DFT results

YFe2GeP (I4mm) / LDA / unit cell volume: 140.4 Å³ / number of atoms in the cell: 10 / volume per atom: 14.04 Å³
TiV4C4 (I4/m, No. 87) / PBEsol / unit cell volume (18 atoms): 178.0 Å³ / volume per atom: 9.890 Å³
NaBiSn2O6 (Imm2, No. 44) / PBEsol / unit cell volume: 256.2 Å³ / number of atoms in the cell: 20
LaInAs (P4/nmm, No. 129) / r²SCAN+rVV10 / unit cell volume (Z = 2): 169.1 Å³
CaLaAg4 (Imm2, No. 44) / HISS / unit cell volume: 296.1 Å³ / number of atoms in the cell: 12
trigonal LiNbO3 / WC / unit cell volume (hexagonal axes): 318.9 Å³ / number of formula units Z: 6 / volume per atom: 10.63 Å³
La3Rh2 (R-3c, No. 167) / r²SCAN / unit cell volume (hexagonal axes): 882.9 Å³ / number of atoms in the cell: 30
RbSnInBr5Cl (P1, No. 1) / HISS (remark: doubtful: the cells may differ in a second way, such as a distortion that only some of them made, so their differences needn't come from the stated change) / unit cell volume: 337.5 Å³ / number of atoms in the cell: 9
BiIn2LaTe6 (Cm) / HSE06+D3(BJ) / unit cell volume: 643.0 Å³ / number of formula units Z: 2
GaAs / MS2 / unit cell volume (8 atoms): 183.8 Å³
AgCuSb2Te2S2 (Cmc21, No. 36) / vdW-DF3-opt2 / unit cell volume (32 atoms): 788.8 Å³
TiNbRu2 (Fm-3m, No. 225) / PBEsol / unit cell volume (Z = 4): 236.8 Å³
Sn3CoNi12 (P4/mmm) / MACE-MPA-0 (machine-learned potential) / unit cell volume (Z = 1): 198.3 Å³
MnFe2Co2 (Immm) / MEAM (force field) / unit cell volume: 115.8 Å³ / number of formula units Z: 2 / volume per atom: 11.58 Å³
Ta5GaSi2 (I4/mcm) / r²SCAN / unit cell volume: 514.2 Å³ / number of atoms in the cell: 32
KNb(BO3)2 (R-3, No. 148) / optB86b-vdW / unit cell volume (hexagonal axes): 372.6 Å³ / number of atoms in the cell: 30